Calculated properties

alpha-arsenic, electrons as charge carriers | HSE06+SOC | Seebeck coefficient at 600 K (doping 1e+18 per cm³): 15 μV/K | Seebeck coefficient at 600 K (doping 1e+19 per cm³): 15 μV/K | Seebeck coefficient at 600 K (doping 1e+20 per cm³): 14 μV/K | Seebeck coefficient at 600 K (doping 1e+21 per cm³): -45 μV/K
AlRh₂LaCa (space group Imm2, #44) | r2SCAN meta-GGA | wavelength (dip in reflectance): 540 nm | reflectance (dip in reflectance): 46 %
CdSnTeO6 (space group P312) | SevenNet-l3i5 (machine-learned potential) (remark: without LO-TO splitting) | top optical phonon: 639 cm-1
CuCeOS (100) (space group P4/nmm, #129), 3.8 Å slab | vdW-DF2 | largest spin moment on one atom: 0.894 μB
CuRh₃Y₂ (space group R3̄m, #166), spin-orbit: if heavy | r²SCAN with the coupling to phonons | Sommerfeld coefficient γ in r2SCAN, with any correction for spin-orbit coupling: 14.66 mJ/(mol K²)
cubic CsPbBr₃(110) grown on MoSe₂(0001) | r²SCAN+rVV10 | work of separation: 0.184 J/m² | shortest distance across: 3.41 Å | interface dipole: 0.112 eV
Ta₁.₅Sb₀.₅O₅ (space group C2/c, #15), chemically disordered alloy | HSE06 hybrid DFT | theoretical band gap with spin-orbit coupling: 4.35 eV
Ti₄Ag₂O₉ (space group C2/m, #12), Tiᵢ defect | r²SCAN with HSE06 band edges (remark: further charges may be stable) | emission width at 300 K (electron capture at charge +3): 0.44 eV
low-temperature tetragonal NiLa₂O₄ | r²SCAN+U | theoretical band gap: 2.53 eV; vs experiment: NiLa2O4 (K2NiF4 type): band gap 4.0 eV (stoichiometric)
η-Hf₃N₂ (space group R3̄m, #166), at 4.5 GPa | PET-MAD-S 1.6 (machine-learned potential) | lowest optical phonon at the zone centre (negative if imaginary): 106.2 cm⁻¹
NpCeSr₂N₄ (space group P2/m, #10) | r2SCAN meta-GGA | electron mass (along b): 0.87 m_e | electron mass (at 13° from [101]): 1.1 m_e | electron mass (at 12° from [10−1]): 1.7 m_e
Co7P4 (space group P-6m2) | r2SCAN meta-GGA | volume: 10.8 Å³/atom
Sn₂₇Ni₂₇Zr₂₆ (space group F4̄3m, #216) | r2SCAN meta-GGA | theoretical band gap: 0.00 eV
BaI3 (space group P-1) | r²SCAN+rVV10 | energy above hull: 73 meV/atom | cohesive energy: 3.14 eV/atom | density: 4.59 g/cm³ | formation energy with spin-orbit coupling: -1.485 eV/atom
amorphous La0.6Al0.4O1.5 on GaAs | dielectric-dependent PBE0 (remark: a learned potential made the glass; this method failed its lab check) | theoretical insulator gap: 5.967 eV
Fm-3m NbN(100) on P2/c ScTaO4(010) | r²SCAN+rVV10 | shortest distance across: 2.16 Å | interface dipole: 0.0655 eV
Al₂Ga₃La₃ (space group Cmcm, #63) | r2SCAN meta-GGA | field gradient Vzz (Al): 0.62 ×10²¹ V/m² | field gradient's asymmetry (Al): 0.20 | quadrupole coupling size (Al): 2.18 MHz | highest NQR line (Al): 0.650 MHz
CsGeTaS5 (space group P-1) | r²SCAN+rVV10 (remark: has imaginary modes) | most imaginary phonon frequency: -92 cm-1 | highest phonon frequency: 438 cm-1 | highest longitudinal phonon frequency at gamma: 436 cm-1
74.2SiO₂·25.8Y₂O₃ glass | HSE06 hybrid DFT (remark: a learned potential made the glass) | theoretical gap with tail states: 5.866 eV
Au2Ag3, (0001) film, about 12 Å thick ({111} on the underlying cubic axes), with Pd for the outermost Ag | LDA+SOC | work function: 5.60 eV
Y4AuBiSe2 (space group P2/m) | r²SCAN+rVV10 | states at the Fermi level per eV per atom of its element (Y 4d): 0.74 | states at the Fermi level per eV per atom of its element (Au 5d): 0.060 | states at the Fermi level per eV per atom of its element (Bi 6s): 0.005 | states at the Fermi level per eV per atom of its element (Bi 6p): 0.12 | states at the Fermi level per eV per atom of its element (Se 4p): 0.074
gallium(III) nitride, Si_Ga-Zn_Ga pair | HSE06 hybrid DFT | net spin moment (charge 0): 0 μB
LaFe2B2 (space group I4/mmm) | r2SCAN meta-GGA | mean interband ε2 from 800 to 2500 nm: 30
HgPuO₈Te₂ (space group C2/m, #12) | r²SCAN+rVV10 shifted to the HSE06 gap | refractive index at long wavelengths: 2.08 | electronic permittivity: 4.31 | refractive index at 589 nm: 2.14 | birefringence at long wavelengths: 0.121 | birefringence at 589 nm: 0.121 | Abbe number: 22